[HSE06] HgCd2NpO6 (R3): calculated Eg^dir = 3.01 eV
[HSE06] ordered Mg0.25Zn0.75Se (I-42m, no. 121): calculated Eg^dir = 2.69 eV, calculated band gap including spin-orbit coupling = 2.55 eV
[HSE06] BaCu2TiS4 (Ama2, no. 40): calculated Eg^dir = 2.44 eV, calculated band gap including spin-orbit coupling = 2.36 eV
[HSE06] Y2TiVO6 (P21/c, no. 14): calculated Eg^dir = 1.73 eV
[HSE06] Li2AgZnF6 (P1, no. 1): calculated Eg^dir = 2.96 eV
[HSE06] LiBi2Cl7 (P-1, no. 2): calculated Eg^dir = 4.46 eV, calculated band gap including spin-orbit coupling = 3.30 eV, calculated min. direct gap (incl. SOC) = 3.51 eV
[HSE06] Y6MnGe2S14 (P3, no. 143): calculated Eg^dir = 2.72 eV
[r2SCAN] BaPtO3 (P63mc): calculated Eg^dir = 2.42 eV, calculated band gap including spin-orbit coupling = 2.23 eV
[r2SCAN] CaSO4 (calcium sulfate) (I41/amd, no. 141): calculated Eg^dir = 6.79 eV
[LC-ωPBE] skutterudite cobalt triarsenide, structure relaxed at the r²SCAN level: calculated Eg^dir = 4.58 eV; vs expt.: band gap = 0.18 eV (skutterudite, polycrystal, hot-pressed, resistivity)
[HSE06] Tl2Co(H2P2O7)2·2H2O (P-1): calculated Eg^dir = 5.05 eV, calculated band gap including spin-orbit coupling = 5.03 eV
[HSE06] Sb2Te3 (antimony(III) telluride) (C2/m, no. 12): calculated Eg^dir = 0.67 eV, calculated band gap including spin-orbit coupling = 0.45 eV; vs expt.: Sb2Te3 (phase not stated): band gap = 0.3 eV (approximate value, p-type)
[HSE06] AlSb2Te2BrCl4 (C2/c, no. 15): calculated Eg^dir = 1.16 eV, calculated band gap including spin-orbit coupling = 0.95 eV, calculated min. direct gap (incl. SOC) = 0.95 eV
[r2SCAN+rVV10] Rb2SiTe2S (P-1, no. 2): calculated Eg^dir = 2.19 eV, calculated band gap including spin-orbit coupling = 2.09 eV
[HSE06] InAsTe3 (P21/m): calculated Eg^dir = 0.43 eV, mass density = 6.11 g/cm3, energy relative to competing phases = 51 meV atom⁻¹
[HSE06] CaFeGe (P4/nmm, no. 129): calculated Eg^dir = 0.50 eV
[HSE06] CuCr4TiSe8 (F-43m, no. 216): calculated Eg^dir = 1.01 eV
[HSE06] Cs3Pb2PaS6 (C2/m): calculated Eg^dir = 2.78 eV, calculated band gap including spin-orbit coupling = 2.54 eV, calculated min. direct gap (incl. SOC) = 2.64 eV
[HSE06] CaPbMgI6 (P312, no. 149): calculated Eg^dir = 3.94 eV
[HSE06] Ba2HfTiO6 (Fm-3m): calculated Eg^dir = 3.99 eV
[HSE06] Ge9N10 (P63/m, no. 176): calculated Eg^dir = 3.16 eV
[r2SCAN+rVV10] Hg11Ga4P4Cl16 (C2/m): calculated Eg^dir = 2.58 eV, calculated band gap including spin-orbit coupling = 2.33 eV
[HSE06] MnBr4 (C2/c, no. 15): calculated Eg^dir = 0.48 eV
[HSE06] CsLiHgSe2 (I-4m2, no. 119): calculated Eg^dir = 1.76 eV, calculated band gap including spin-orbit coupling = 1.66 eV, calculated min. direct gap (incl. SOC) = 1.66 eV